First-principles data

r2SCAN with the coupling to phonons run on Pt2CuIn (P4/mmm) finished: Sommerfeld constant γ from r2SCAN = 2.78 mJ/(mol K²)
r2SCAN with the coupling to phonons run on LiCuBe6Al (I4_1md) finished: Sommerfeld constant γ from r2SCAN = 6.79 mJ/(mol K²)
r2SCAN with the coupling to phonons run on DyAgIn2 (I4/mmm) finished: Sommerfeld constant γ from r2SCAN = 3.58 mJ/(mol K²)
r2SCAN with the coupling to phonons run on Dy2Al3Si2 (C2/m) finished: Sommerfeld constant γ from r2SCAN = 5.61 mJ/(mol K²)